Calculated properties

| Compound | Space group | Method | Modulus of elasticity in shear [GPa] | Tensile modulus [GPa] | Negative ratio of transverse to axial strain | Calculated density [g/cm3] | K [GPa] | Universal elastic anisotropy (A$_U$) |
|---|---|---|---|---|---|---|---|---|
| monoclinic CaGaAl | No. 12 | r2SCAN meta-GGA | 37.1 | 91.3 | 0.23 | 3.50 | 56.1 | 0.63 |